When Pd is calculated with phonons alone in PBEsol, at 300 K, the electronic mean free path ℓ at T = 300 K is 7.7 nm.